According to MEAM (force field), PtCu (I41/amd) has an atomic volume of 13.6 Å³ per atom.